Simulation summary

Q: What does r2SCAN give for MgRh2Zn3Si2 [P3m1]?
A: The E_hull is 5 meV atom⁻¹, the cohesive energy (E_coh) is 3.79 eV per atom, the N(EF) is 0.17 per eV per atom, the band value of the electronic specific heat coefficient is 3.12 mJ/(mol K²) and the ρ_calc is 6.73 g/cm³.

Q: What does r2SCAN give for Sc4RuRh3 [I4/mmm]?
A: The E_hull is 0.0 meV atom⁻¹, the cohesive energy (E_coh) is 5.82 eV per atom, the N(EF) is 0.30 per eV per atom, the band value of the electronic specific heat coefficient is 5.60 mJ/(mol K²) and the ρ_calc is 7.45 g/cm³.

Q: What does r2SCAN give for Zr8Ga2C3N3 [P-3m1, no. 164]?
A: The E_hull is 62 meV atom⁻¹, the cohesive energy (E_coh) is 6.80 eV per atom, the N(EF) is 0.20 per eV per atom, the band value of the electronic specific heat coefficient is 7.7 mJ/(mol K²) and the ρ_calc is 6.75 g/cm³.

Q: What does r2SCAN give for CaMg2Au4In [R-3m, no. 166]?
A: The E_hull is 97 meV atom⁻¹, the cohesive energy (E_coh) is 3.25 eV per atom, the N(EF) is 0.32 per eV per atom, the band value of the electronic specific heat coefficient is 6.08 mJ/(mol K²), the ρ_calc is 10.21 g/cm³ and the formation energy E_f calculated with spin–orbit coupling (SOC) is -0.547 eV per atom.

Task: estimate the r2SCAN result for MoPd2Au [P4/mmm].
Answer: E_hull 0.0 meV atom⁻¹, cohesive energy (E_coh) 4.40 eV per atom, N(EF) 0.55 per eV per atom, band value of the electronic specific heat coefficient 5.24 mJ/(mol K²), ρ_calc 13.48 g/cm³ and formation energy E_f calculated with spin–orbit coupling (SOC) -0.093 eV per atom

Task: estimate the r2SCAN result for Y2PtAuIn4 [Amm2, no. 38].
Answer: E_hull 23 meV atom⁻¹, cohesive energy (E_coh) 4.14 eV per atom, N(EF) 0.25 per eV per atom, band value of the electronic specific heat coefficient 4.80 mJ/(mol K²), ρ_calc 9.57 g/cm³ and formation energy E_f calculated with spin–orbit coupling (SOC) -0.776 eV per atom

Task: estimate the r2SCAN result for Sr2Pd7 [R-3m, no. 166].
Answer: E_hull 0.0 meV atom⁻¹, cohesive energy (E_coh) 4.08 eV per atom, N(EF) 0.78 per eV per atom, band value of the electronic specific heat coefficient 16.47 mJ/(mol K²) and ρ_calc 8.89 g/cm³

Q: What does r2SCAN give for Sc3PdAu2In3 [P-62m, no. 189]?
A: The E_hull is 0.0 meV atom⁻¹, the cohesive energy (E_coh) is 4.16 eV per atom, the N(EF) is 0.37 per eV per atom, the band value of the electronic specific heat coefficient is 7.92 mJ/(mol K²), the ρ_calc is 9.09 g/cm³ and the formation energy E_f calculated with spin–orbit coupling (SOC) is -0.821 eV per atom.

Q: What does r2SCAN give for La2Ir [P42/mnm, no. 136]?
A: The E_hull is 6 meV atom⁻¹, the cohesive energy (E_coh) is 5.67 eV per atom, the N(EF) is 0.76 per eV per atom, the band value of the electronic specific heat coefficient is 5.40 mJ/(mol K²), the ρ_calc is 7.70 g/cm³ and the formation energy E_f calculated with spin–orbit coupling (SOC) is -0.652 eV per atom.

Task: estimate the r2SCAN result for Zr3Pd4Bi4 [Pm].
Answer: E_hull 110 meV atom⁻¹, cohesive energy (E_coh) 4.36 eV per atom, N(EF) 0.30 per eV per atom, band value of the electronic specific heat coefficient 7.9 mJ/(mol K²), ρ_calc 10.21 g/cm³ and formation energy E_f calculated with spin–orbit coupling (SOC) -0.449 eV per atom

Q: What does r2SCAN give for YZr2Al [Cmcm, no. 63]?
A: The E_hull is 99 meV atom⁻¹, the cohesive energy (E_coh) is 4.98 eV per atom, the N(EF) is 1.07 per eV per atom, the band value of the electronic specific heat coefficient is 10.08 mJ/(mol K²) and the ρ_calc is 5.04 g/cm³.

Q: What does r2SCAN give for Mn2Co3Al [Cmmm, no. 65]?
A: The E_hull is 36 meV atom⁻¹, the cohesive energy (E_coh) is 4.31 eV per atom, the N(EF) is 0.37 per eV per atom, the band value of the electronic specific heat coefficient is 5.22 mJ/(mol K²) and the ρ_calc is 7.62 g/cm³.

Q: What does r2SCAN give for Zr5TaFe4 [P4/mmm]?
A: The E_hull is 136 meV atom⁻¹, the cohesive energy (E_coh) is 5.49 eV per atom, the N(EF) is 0.68 per eV per atom, the band value of the electronic specific heat coefficient is 15.9 mJ/(mol K²), the ρ_calc is 8.37 g/cm³ and the formation energy E_f calculated with spin–orbit coupling (SOC) is 0.013 eV per atom.

Q: What does r2SCAN give for RhPt2Sn4 [C2/m, no. 12]?
A: The E_hull is 52 meV atom⁻¹, the cohesive energy (E_coh) is 4.73 eV per atom, the N(EF) is 0.32 per eV per atom, the band value of the electronic specific heat coefficient is 5.32 mJ/(mol K²), the ρ_calc is 10.9 g/cm³ and the formation energy E_f calculated with spin–orbit coupling (SOC) is -0.447 eV per atom.

Q: What does r2SCAN give for TiNi5Sb [P4/mmm, no. 123]?
A: The E_hull is 99 meV atom⁻¹, the cohesive energy (E_coh) is 4.60 eV per atom, the N(EF) is 0.64 per eV per atom, the band value of the electronic specific heat coefficient is 10.50 mJ/(mol K²), the ρ_calc is 8.29 g/cm³ and the formation energy E_f calculated with spin–orbit coupling (SOC) is -0.238 eV per atom.

Task: estimate the r2SCAN result for Ti2V4Al3C3 [C2/c, no. 15].
Answer: E_hull 0.0 meV atom⁻¹, cohesive energy (E_coh) 5.81 eV per atom, N(EF) 0.42 per eV per atom, band value of the electronic specific heat coefficient 12.0 mJ/(mol K²) and ρ_calc 4.65 g/cm³